Sr2ScInS5 [No. 36] was studied in DFT-r2SCAN, where its volume equals 24 Å³/atom.
Within DFT-r2SCAN, MnFeCo2 [No. 123] is found to have a mean Bader charge (Mn) of 0.45 e, a mean Bader charge (Fe) of 0.28 e and a mean Bader charge (Co) of -0.37 e.
Within DFT-PBEsol, TaMoCo5Cu [No. 123] is found to have a lowest optical phonon at the zone centre (negative if imaginary) of 141.0 cm⁻¹.
Ba4AsBr5 [No. 71] was studied in MACE-MPA-0+D3(BJ) (machine-learned potential), where its bulk modulus equals 23 GPa.